First-principles data

At the DFT (r2SCAN) level, Cs2NaFeH6 in P-3m1 shows a valence-band hole effective mass within the ab plane of 48 m₀.
At the DFT (r2SCAN) level, LiPtIO6 in P-31c shows a valence-band hole effective mass within the ab plane of 3.3 m₀ and a hole effective mass along c of 3.2 m₀.
According to DFT (r2SCAN), Ba2CaO3 in P-3m1 has a valence-band hole effective mass within the ab plane of 3.4 m₀ and a hole effective mass along c of 1.7 m₀.
At the r2SCAN+U level, SrMg2NiF8 in Cmmm shows a mh* (∥ b) of 15 m₀ and a m*h,a of 16 m₀.
According to DFT (r2SCAN), K3Nd2HoO6 in C2/m has a m* of holes at 4° from the a-axis of 2.5 m₀, a mh* (∥ b) of 2.9 m₀ and a mh* (4° from c*) of 10 m₀.
At the DFT (r2SCAN) level, Hf2ON2 in P1 shows a hole mass mh at 23 degrees from [011] of 2.2 m₀, a hole mass mh at 25 degrees from [110] of 2.9 m₀ and a hole mass mh at 9 degrees from [1−11] of 4.0 m₀.
At the r2SCAN+rVV10 level, lithium propionate (C3H5LiO2) in P2_1/c shows a mh* (∥ b) of 20 m₀ and a mh* (14° from c*) of 28 m₀.
At the DFT (r2SCAN) level, AuScS2 in P2/c shows a hole effective mass along c of 0.33 m₀, a mh* (⊥ bc plane) of 1.1 m₀ and a mh* (∥ b) of 1.2 m₀.
At the DFT (r2SCAN) level, Mg30ZnNbO32 in P4/mmm shows a hole effective mass along c of 27 m₀.
At the r2SCAN+U level, NiMnF6 in R-3 shows a valence-band hole effective mass within the ab plane of 12 m₀ and a hole effective mass along c of 8.6 m₀.
At the DFT (r2SCAN) level, KScHBP2O9 in P-1 shows a m* of holes at 3° from the a-axis of 5.2 m₀, a hole mass mh at 13 degrees from [01−1] of 7.3 m₀ and a hole mass mh at 14 degrees from [011] of 26 m₀.
At the r2SCAN+U level, double perovskite La2NiTiO6 shows a mh* (∥ b) of 6.1 m₀, a mh* (15° from c*) of 6.6 m₀ and a m* of holes at 15° from the a-axis of 7.7 m₀.
According to r2SCAN+rVV10, trigonal indium sulfide has a valence-band hole effective mass within the ab plane of 2.2 m₀ and a hole effective mass along c of 0.42 m₀.
According to r2SCAN+rVV10, C8H10CdClN5O2S2 in P2_1 has a mh* (∥ b) of 3.4 m₀, a hole effective mass mh* at 15° from [001] of 6.2 m₀ and a hole mass 15° off the bc-plane normal of 20 m₀.
At the DFT (r2SCAN) level, KPuO(AsO4) in C2/c shows a hole effective mass along c of 2.0 m₀.
At the DFT (r2SCAN) level, RaBAsO5 in P3121 shows a valence-band hole effective mass within the ab plane of 39 m₀ and a hole effective mass along c of 0.80 m₀.
According to DFT (r2SCAN), RbSr2OsO5 in Immm has a mh* (∥ b) of 9.0 m₀, a m*h,a of 12 m₀ and a hole effective mass along c of 19 m₀.
At the r2SCAN+rVV10 level, PdAu2F8 in C2/m shows a hole mass mh at 2 degrees from [10−1] of 0.65 m₀, a mh* (∥ b) of 9.1 m₀ and a mh* (24° from c*) of 9.4 m₀.
At the r2SCAN+rVV10 level, C6H8N2NiO4S in Cmcm shows a hole effective mass along c of 2.4 m₀, a mh* (∥ b) of 7.4 m₀ and a m*h,a of 9.2 m₀.
At the r2SCAN+rVV10 level, CaCdBr4 in C2/m shows a hole mass 4° off the bc-plane normal of 1.1 m₀, a hole effective mass mh* at 4° from [001] of 4.5 m₀ and a mh* (∥ b) of 6.0 m₀.
At the r2SCAN+U level, Tl2CdCoF6 in P2/m shows a m* of holes at 25° from the a-axis of 14 m₀, a mh* (∥ b) of 24 m₀ and a hole mass mh at 11 degrees from [101] of 36 m₀.
At the r2SCAN+U level, Mn2PaTaO8 in Imm2 shows a mh* (∥ b) of 0.62 m₀, a hole effective mass along c of 1.4 m₀ and a m*h,a of 5.5 m₀.
At the r2SCAN+U+rVV10 level, CsCr(NH3)6(ClO4)2Cl2 in R-3 shows a valence-band hole effective mass within the ab plane of 7.4 m₀.
According to r2SCAN+rVV10, Na2BaCaBr6 in R3 has a valence-band hole effective mass within the ab plane of 11 m₀ and a hole effective mass along c of 3.2 m₀.